We ran DFT-HSE06 on Cu9In2Ge [I4/mmm] (I4/mmm order with 67% unlike pairs) (remark: doubtful: it includes the strain energy of another functional's geometry) and found that its energy relative to the P4/mmm ordering is 10.49 meV atom⁻¹.